{"formula": "bilayer Na2Pt(OH)6", "xc": "r²SCAN+rVV10", "remark": "this method failed a lab check: normal stiffness", "interlayer normal stiffness [GPa/nm]": 168.9}
{"formula": "Mn₂FeCo₅B₄", "sg": "Cm", "case": "neutral cobalt vacancy defect (v_Co) (site 2 of 5), 36-atom host supercell, chemical potentials taken from the elemental phases", "xc": "MACE-MPA-0 (machine-learned potential)", "E_form [eV]": 1.67}
{"formula": "cubic tetrairon nitride (100) on a cubic PdCu₃(100) substrate", "xc": "r²SCAN+rVV10", "ideal work of separation [J/m2]": 4.84, "shortest interfacial contact distance [Å]": 2.60, "work function of the film minus that of the substrate [eV]": -0.243}
{"formula": "Ti4MoIr3", "sg": "I4/mmm", "case": "(103) surface", "xc": "DFT (r2SCAN)", "surface formation energy [J/m2]": 2.59}